DFT results

BaZrN2 (P4/nmm), Ho replacing Ba, defect formation energy minimized over growth conditions | r2SCAN with HSE06 band edges (remark: further charges may be stable) | formation energy with Fermi level at valence band top (charge 0) 1.71 eV
Nb (Cccm), (001) facet, film 14.4 angstroms in thickness | HSE06 hybrid DFT | work function 4.67 eV [observed: Nb (bcc, Im-3m): work function 4.02 eV (single crystal, (001) face)]
MnAuZn2 (F-43m) | r2SCAN meta-GGA | states at Fermi level with spin-orbit coupling 0.32 per eV per atom
Tl3Pb2UTe6 (C2/m) | r2SCAN+rVV10 shifted to the HSE06 gap | computed onset above band gap 0.18 eV | onset of direct absorption at 10 per μm 1.05 eV | direct absorption at 589 nm 16 per μm | efficiency of an ideal solar cell 0.5 μm thick by direct absorption 22.1 %
ThAgPO (P4/nmm), at 600 kelvin | r2SCAN meta-GGA (remark: These force constants put the top of the spectrum at 499 cm⁻¹, where frozen waves give 563, so the fit is doubtful) | lattice thermal conductivity within one 100 nm grain (a) 3.1 W/(m K) | lattice thermal conductivity within one 100 nm grain (b) 3.1 W/(m K) | lattice thermal conductivity within one 100 nm grain (c) 0.77 W/(m K)
ordered Zr0.5Ti0.5O2 (P2/c), (010) facet | r2SCAN meta-GGA | surface energy 0.74 J/m²
YTl2O (P4/nmm) | r2SCAN meta-GGA | volume 22.2 Å³ per atom
ordered In0.6Al0.4P0.4Sb0.6 (R3m) | DFT-LDA | bulk modulus 58 GPa
Hf2PtSi2 (C2/m), keeping the Hf2NiSi2 lattice | r2SCAN meta-GGA | bulk modulus 226 GPa
ordered Cs0.5K0.5BBr4 (P-3) | r2SCAN+rVV10 | electron mass (in the ab plane) 1.6 m_e | electron mass (along c) 1.7 m_e
In3Al3P2Sb4 (P3m1), keeping the Ga3Al3P2Sb4 lattice | r2SCAN meta-GGA | lowest optical phonon at the zone centre (negative if imaginary) 23.26 cm⁻¹
AgCoTe4 (C2/m), (100) facet, Te-terminated, with Te and AgCo beneath | r2SCAN+rVV10 | work function 5.09 eV
Sr2TiPd3Sb4 (P-4m2) | r2SCAN meta-GGA | computed band gap with spin-orbit coupling 0.00 eV
TiV3Fe4 (P4/mmm) | r2SCAN meta-GGA | volume 12.9 Å³ per atom
LaPtSn (P-62m) | PBEsol+SOC | electron phonon coupling lambda 0.17 | three lowest branches share of lambda 25 % | superconducting temperature 0.00 K | superconducting temperature anisotropic 0.00 K | Sommerfeld coefficient with phonon enhancement 2.2 mJ/(K² mol of formula units) | states of both spins at Fermi level 0.27 per eV per atom
Rb2Mg2PSb (P4mm) | BLYP | elastic constant C33 20.07 GPa | elastic constant C44 10.71 GPa | Poisson's ratio (Hill average) 0.198 | longitudinal speed of sound in a polycrystal 3.379 km/s | transverse speed of sound in a polycrystal 2.073 km/s | elastic Debye temperature 212.9 K
LaY3S6 (P21/m), at 600 kelvin | r2SCAN meta-GGA | lattice thermal conductivity within one 100 nm grain (a) 1.1 W/(m K) | lattice thermal conductivity within one 100 nm grain (b) 1.9 W/(m K) | lattice thermal conductivity within one 100 nm grain (c) 1.4 W/(m K)
Ni8Pt2Si (C2/m) | r2SCAN meta-GGA | computed band gap with spin-orbit coupling 0.00 eV
Ca2GaRhO6 (P21/c) | r2SCAN meta-GGA | bulk over shear modulus 2.27 | longitudinal sound speed 7.33 km/s | transverse sound speed 3.86 km/s | mean sound speed 4.32 km/s | Debye temperature 576 K | minimum lattice thermal conductivity 1.7 W/(m K)
Zr2InN(0001)/Ho2O2Se(0001) stack | r2SCAN+rVV10 | shortest distance across 2.23 Å | interface dipole 2.36 eV
K3GdAs2S8 (C2/c), (110) surface, ending in K over As | r2SCAN+rVV10 | outer atoms move out from slab middle (K) -0.49 Å
ordered Sn0.75Ge0.25 (P-4m2), (102) facet | r2SCAN meta-GGA | surface energy 0.73 J/m²
ScSiSe3 (R-3), Br replacing Se | DD-RSH-CAM | transition level above valence band (+1/0) 2.26 eV | transition level below conduction band (+1/0) 0.11 eV
Y(CN2)F (Cmcm), at 600 kelvin | r2SCAN meta-GGA | lattice thermal conductivity 3.5 W/(m K) | isotopically pure lattice thermal conductivity 3.5 W/(m K) | lattice thermal conductivity in 100 nm grains 3.0 W/(m K) | lattice thermal diffusivity 1.2 mm²/s | isochoric heat capacity 3.01 MJ/(m³ K) | heat capacity weighted anharmonic linewidth percent of frequency 4.7
Y2TiMoO8 (I-4) | r2SCAN meta-GGA | hole mass (in the ab plane) 3.5 m_e | hole mass (along c) 6.2 m_e
β-MgMoO4, N replacing O, 4i site at (0.14, 0, 0.04) | r2SCAN with HSE06 band edges | zero phonon line (electron capture at charge 0) 3.22 eV | relaxation energy (electron capture at charge 0) 1.02 eV | mean phonon energy (electron capture at charge 0) 72 meV | lower bound on the Huang Rhys factor (electron capture at charge 0) 14.1 | classical barrier to nonradiative capture (electron capture at charge 0) 1.19 eV | emission peak if radiative (electron capture at charge 0) 2.20 eV
Rb2PbS2 (P21/c) | r2SCANh | volume 35.9 Å³ per atom
AmMo2O7F (P2/c) | r2SCAN meta-GGA | electrons per atom (filled shells, Am 6d) 1.0 | band centre from the valence band top (filled shells, Am 6d) -5.31 eV | electrons per atom (filled shells, Am 5f) 6.1 | band centre from the valence band top (filled shells, Am 5f) -0.67 eV | electrons per atom (filled shells, Mo 4d) 3.4 | band centre from the valence band top (filled shells, Mo 4d) -5.77 eV
Ca2HfO4 (Pbam), (010) facet, O-terminated, with Ca beneath | r2SCAN meta-GGA | outer atoms move out from slab middle (O) -0.12 Å
Ba2GaSn (P21/m) | r2SCAN meta-GGA | volume 38.0 Å³ per atom
NaBaCrH6 (F-43m) | r2SCAN meta-GGA | electrons per atom (filled shells, Ba 5p) 6.0 | band centre from the valence band top (filled shells, Ba 5p) -11.24 eV | electrons per atom (filled shells, Cr 3d) 4.9 | band centre from the valence band top (filled shells, Cr 3d) -0.66 eV | electrons per atom (filled shells, H 1s) 1.4 | band centre from the valence band top (filled shells, H 1s) -1.58 eV
Rb3AuPb4 (Pmmn) | r2SCAN meta-GGA | electrons per atom (filled shells, Pb 6p) 2.8 | band centre from the valence band top (filled shells, Pb 6p) -1.48 eV